Computed values

According to HSE06 hybrid DFT, YGaH6 [R-3m] has a cell volume V (hexagonal axes) of 205.7 Å³ and a number of atoms in the cell of 24.
At the r2SCAN meta-GGA level, TaV2Si [Ama2] shows a cell volume V of 226.2 Å³, a number of formula units Z of 4 and a volume per atom of 14.14 Å³.
At the r2SCAN meta-GGA level, TaCu3Al [Cmcm] shows a cell volume V of 267.0 Å³ and a number of formula units Z of 4.
According to HISS, AgAl4 [R-3m] has a cell volume V (hexagonal axes) of 245.5 Å³ and a number of atoms in the cell of 15.
At the r2SCAN meta-GGA level, A15 V3Au [Pm-3n] shows a cell volume V (8 atoms) of 113.4 Å³.
At the SevenNet-l3i5+D3(BJ) (machine-learned potential) level, HgV2O6 [Amm2] shows a cell volume V of 327.1 Å³ and a number of formula units Z of 2.
At the r²SCAN+rVV10 level, Cu2PtBr6 [R-3] shows a cell volume V (hexagonal axes) of 675.5 Å³ and a number of atoms in the cell of 27.
At the r2SCAN meta-GGA level, CuMn5O8 [I-4m2] shows a cell volume V (28 atoms) of 300.4 Å³.
According to DFT (PBE), LaGaIn2O6 [R3] has a cell volume V (hexagonal axes) of 393.5 Å³, a number of atoms in the cell of 30 and a volume per atom of 13.12 Å³.
At the r2SCAN meta-GGA level, Na3NdSm2S6 [C2/m] shows a cell volume V (Z = 2) of 575.3 Å³.
According to PET-OMat-S (machine-learned potential), B1 LaSe has a cell volume V of 227.4 Å³, a number of formula units Z of 4 and a volume per atom of 28.43 Å³.
According to r2SCAN meta-GGA, Rb2K3NaF6 [C2] has a cell volume V of 474.0 Å³ and a number of atoms in the cell of 24.
At the DFT (PBEsol) level, BaZrN2 [I-42d] shows a cell volume V (Z = 4) of 301.9 Å³.
According to r2SCAN meta-GGA, K2ZnSiO4 [Pca21] has a cell volume V of 917.1 Å³, a number of formula units Z of 8 and a volume per atom of 14.33 Å³.
According to r²SCAN+rVV10, BaInBi2 [P4/mmm] has a cell volume V of 130.3 Å³ and a number of formula units Z of 1.
According to r2SCAN meta-GGA, Sc2CuN [P4/nmm] has a cell volume V of 226.2 Å³ and a number of atoms in the cell of 16.